{"compound": "Tl2BeCl4", "space_group": "Pnma, #62", "method": "r2SCAN+rVV10", "static dielectric constant κ": 15.9}
{"compound": "Ga3AsP2O12", "space_group": "C2, #5", "system": "+1.6% isotropic strain within the (100) plane", "method": "PBEsol", "static dielectric constant κ": 6.0}
{"compound": "S2I2", "space_group": "Aea2, #41", "method": "r2SCAN", "static dielectric constant κ": 13.2}
{"compound": "CdCl2 (cadmium chloride)", "space_group": "R-3m, #166", "method": "RPBE+D3", "static dielectric constant κ": 7.8}
{"compound": "ordered Ga0.5Al0.5N", "space_group": "P3m1, #156", "system": "under biaxial strain of +1% in the (0001) plane, other dimensions fixed", "method": "PBEsol", "static dielectric constant κ": 9.7}
{"compound": "LuNbO4 (lutetium niobate)", "space_group": "P2/c, #13", "system": "in the unit cell of InNbO4", "method": "PBEsol", "static dielectric constant κ": 26.9, "experiment": "unstrained LuNbO4 (C2/c): static permittivity = 17.4 (ceramic, microwave frequency (GHz))"}
{"compound": "ThGeO4", "space_group": "I41/a", "method": "r2SCAN+D3(BJ)", "static dielectric constant κ": 18.5}
{"compound": "GaAs (gallium arsenide)", "system": "4 GPa", "method": "PBE", "remark": "doubtful", "static dielectric constant κ": 16.4, "experiment": "GaAs (F-43m) at ambient pressure: static permittivity = 13 (300 K)"}
{"compound": "beta-tellurium trioxide", "method": "PBEsol", "remark": "doubtful", "static dielectric constant κ": 14.2}
{"compound": "MgScS2I", "space_group": "I-4m2", "method": "PBEsol", "static dielectric constant κ": 18.9}
{"compound": "Al2AsBi", "space_group": "P-4m2, #115", "method": "r2SCAN", "remark": "doubtful", "static dielectric constant κ": 13.2}
{"compound": "Mg2SnSiN4", "space_group": "I-4, #82", "method": "PBE", "static dielectric constant κ": 9.6}
{"compound": "GaAl4PAs4", "space_group": "R3m, #160", "method": "r2SCAN", "static dielectric constant κ": 10.6}
{"compound": "Rb2SiF6 (rubidium hexafluorosilicate)", "space_group": "Fm-3m, #225", "system": "uniaxially strained by -0.5% along [111]", "method": "PBEsol", "static dielectric constant κ": 5.4}
{"compound": "B2O3 (boron oxide)", "space_group": "P32, #145", "method": "PBEsol", "static dielectric constant κ": 6.5, "experiment": "B2O3 (amorphous): static permittivity = 3.2 (trace sodium oxide impurity)"}
{"compound": "ordered MgS0.5Se0.5", "space_group": "R3m, #160", "method": "PBE", "static dielectric constant κ": 7.0}